Computed values

We ran r2SCAN+U on samarium iron borate (space group R32) and found that its electron effective mass is 33.00 m_e. When Al8Ta6O27F (space group P1) is calculated with DFT (r2SCAN), the number of electrons in occupied 2p states per F atom is 5.6 and the fluorine 2p band centre (filled states only, valence band top at zero) is -5.40 eV. When barium ruthenium chloride (BaRuCl6) (space group C2/c) is calculated with hybrid DFT (HSE06), the calculated energy band gap is 1.95 eV. When copper gallium aluminum telluride (Cu2GaAlTe4) (space group I-4) is calculated with r2SCAN+rVV10, the vibrational contribution to the free energy at 50 K is 26 meV per atom, the vibrational contribution to the free energy at 100 K is 21 meV per atom, the vibrational contribution to the free energy at 200 K is -3 meV per atom, the vibrational contribution to the free energy at 298 K is -37 meV per atom, the vibrational contribution to the free energy at 600 K is -187 meV per atom and the vibrational contribution to the free energy at 1000 K is -445 meV per atom. We ran r2SCAN with HSE06 band edges on interstitial H in brownmillerite Sr2In2O5 (space group Ima2) (in the growth that favours it most) and found that its defect formation energy of the +1 charge state for EF at the valence band edge is -0.85 eV and its defect formation energy of the -1 charge state for EF at the valence band edge is 3.49 eV. We ran r2SCAN with HSE06 band edges on a neodymium vacancy in Na5Nd4Si4O16F (space group I-4) (remark: further charges may be stable) and found that its number of unpaired electrons outside 4f shells in charge state 0 is 1, its number of unpaired electrons outside 4f shells in charge state -1 is 0.00, its number of unpaired electrons outside 4f shells in charge state -2 is 1 and its number of unpaired electrons outside 4f shells in charge state -3 is 0.00. When calcium bismuth telluride (CaBi2Te4) (space group R-3m) is calculated with r2SCAN + SOC (remark: The undoped crystal's own electrons and holes change the coefficient by 10 μV/K or more up to 10¹⁸ per cm³ at 300 K, up to 10¹⁹ at 600 K and up to 10²⁰ at 900 K, and the second set's often at heavier doping and lower temperature too. Those values, of which some even have their sign reversed, hang on the gap, and on giving electrons and holes the same relaxation time. r2SCAN usually makes a gap too narrow. HSE06 gives these bands a gap of 0.16 eV), the intrinsic thermopower at 900 K with a scattering rate proportional to the density of states is -58 μV K⁻¹. When La2GeTe4 (space group P21/m) is calculated with r2SCAN+rVV10, the mass density is 6.17 g/cm^3, the signed distance to the hull of all other phases (positive above) is 116 meV per atom, the cohesion energy is 4.51 eV atom⁻¹ and the D(EF) is 0.23 per eV per atom. We ran hybrid DFT (HSE06) on strontium scandium indium oxide (Sr16Sc15InO40) (space group Cm) and found that its calculated minimum direct band gap is 5.37 eV and its calculated Eg^SOC is 5.35 eV. When the W-Co-Ni compound WCo2Ni (space group I4/mmm) is calculated with DFT (r2SCAN), the free-carrier plasma frequency is 3.87 eV, the root-mean-square Fermi velocity is 3.22 ×10⁵ m/s, the electrical resistivity times electron MFP is 11.9 ×10⁻¹⁶ Ω m², the minimum unscreened plasma frequency is 3.60 eV, the max. plasma freq. is 4.35 eV and the ρ × λ (best axis) is 8.43 ×10⁻¹⁶ Ω m². We ran r2SCAN+rVV10 on iron nickel antimonide (Fe3Ni3Sb4) (space group P-4m2) (remark: the magnetic order is undecided) and found that its maximum local magnetic moment is 2.79 μ_B, its Js is 0.56 T, its abs(P(EF)) is 30 % and its E(lowest non-FM order) − E(FM) is 0.0 meV per magnetic atom. We ran r2SCAN+U on lutetium neptunium oxide (LuNpO4) (space group P4/mmm) and found that its magnetic moment per atom is 0.33 μB/atom. We ran r2SCAN+U+rVV10 on Mn2Sb3O6Cl (space group P2/c) and found that its average QTAIM charge of Mn is 1.53 e, its average QTAIM charge of Sb is 1.91 e, its average QTAIM charge of O is -1.33 e and its average QTAIM charge of Cl is -0.79 e. When manganese iron sulfide (Mn3FeS4) (space group P-43m) is calculated with DFT (r2SCAN), the average Bader volume of Mn is 13.6 Å^3, the average Bader volume of Fe is 11.8 Å^3 and the average Bader volume of S is 31.0 Å^3. We ran DFT (r2SCAN) on MgRh2 (space group Cm) and found that its absorptive part of the interband relative permittivity at 0.5 eV is 123, its absorptive part of the interband relative permittivity at 0.75 eV is 77, its absorptive part of the interband relative permittivity at 1 eV is 55, its absorptive part of the interband relative permittivity at 1.25 eV is 42, its absorptive part of the interband relative permittivity at 1.5 eV is 34 and its absorptive part of the interband relative permittivity at 2 eV is 25. When LaMgPd2P2 (space group P-3m1) is calculated with DFT (r2SCAN), the DOS-weighted average of E − EF over occupied P 3p states is -3.37 eV. We ran r2SCAN+rVV10 on cesium cobalt oxide (Cs3CoO2) (space group Pnma) and found that its E_hull is 0.0 meV per atom, its cohesion energy is 3.40 eV atom⁻¹ and its mass density is 4.97 g/cm^3. We ran G0W0+BSE on hafnium tin sulfide (HfSnS4) (space group I-4) and found that its binding energy of the first direct exciton is 0.419 eV, its EX (lowest bright state) is 3.034 eV and its refractive index at λ = 589 nm from the Bethe–Salpeter equation is 2.378. When the (001) surface of ScIrAl2 (space group Cmcm) (7.0 Å film) is calculated with r2SCAN+SOC, the E_surf is 1.71 J/m^2. When a (001)-oriented surface of lanthanum iron oxide (La3FeO7) (space group Cmcm) (half a layer of LaFe termination above 2 O) is calculated with DFT (r2SCAN), the Δz of surface Fe (positive away from the slab center) is -1.74 Å and the Δz of surface La (positive away from the slab center) is -0.96 Å. When Nb2AlSb3 (space group P-4m2) is calculated with DFT-PBEsol, the enthalpy of formation is -0.33 eV atom⁻¹. When La4Sb3Se (space group P2/c) is calculated with r2SCAN+rVV10, the La-5d N(EF) per eV per La atom is 0.45, the La-4f N(EF) per eV per La atom is 0.070, the Sb-5s N(EF) per eV per Sb atom is 0.002, the Sb-5p N(EF) per eV per Sb atom is 0.079 and the Se-4p N(EF) per eV per Se atom is 0.041. When Gd on Al's site in amorphous AlN (mean over sites) is calculated with DFT (r2SCAN) (remark: the same calculation in HSE06 failed its lab check in oxides; a learned potential made the glass), the ε(+/0) − Ev is 0.06 eV and the ε(0/−) − Ev is 2.68 eV. When the Ta-Au compound Ta3Au2 (space group I4/mmm) is calculated with DFT (r2SCAN), the interband ε2 averaged over 800–2500 nm is 27.